Ba2RuIrSi2 [P-4m2] by r2SCAN+rVV10 => inverse volume compressibility 22.6 GPa